| compound | space group | system | method | remark | result |
|---|---|---|---|---|---|
| HfCo2 | Fd-3m | - | PBEsol | doubtful | spin polarization near the Fermi level -4.72 %; largest single-site spin moment (m$_{max}$) 0.104 μ_B |
| bcc Fe | Im-3m, cubic | (0 0 1) surface plane, slab thickness = 8.5 Å | PBE | - | spin polarization near the Fermi level -42.74 %; largest single-site spin moment (m$_{max}$) 2.943 μ_B |
| VGeSe4 | P-3m1 | 2 + 2 superlattice | optB86b-vdW | - | spin polarization near the Fermi level 38.93 %; largest single-site spin moment (m$_{max}$) 1.077 μ_B |
| Heusler MnCo$_{2}$Si | - | - | PBEsol | doubtful: the average over energy may be far from the value at the Fermi level itself, and can even change the other way | spin polarization near the Fermi level 57.78 % |
| TiCo2Mn | Fm-3m | (110) surface, 6.0 Å film | LDA | doubtful | spin polarization near the Fermi level 16.25 % |
| half-Heusler NiMnSb | - | - | LDA | doubtful: the average over energy may be far from the value at the Fermi level itself, and can even change the other way | spin polarization near the Fermi level 92.12 % |
| MnZn | Pm-3m, cubic | (1 1 0) surface plane, slab thickness = 6.2 Å | PBEsol | doubtful | spin polarization near the Fermi level -56.04 % |